Computed values

With r2SCAN+rVV10, we obtain for cubic Mg2Sn(110) on an orthorhombic Ag2SiO3(001) substrate an ideal work of separation of 2.55 J m-2, a d_min (film–substrate) of 1.98 Å and an interfacial dipole of -0.141 eV.

Calculations on gallium monosulfide (space group R3m, no. 160) with r2SCAN+rVV10 and r2SCAN yield a square of the largest thickness-shear coupling factor k of 0.6 %, a maximum effective transverse piezoelectric coefficient e_31,f of 0.18 C/m² and an energy-harvesting figure of merit FOM_max of 0.4 GPa.